First-principles data

With PBEsol, we obtain for hexagonal tungsten monohydride (P63/mmc) a unit-cell volume of 34.88 Å³ and a number of atoms in the cell of 4.

Calculations on zinc gallate spinel with PET-OMat-S (machine-learned potential) yield a conventional cell volume (56 atoms) of 606.3 Å³.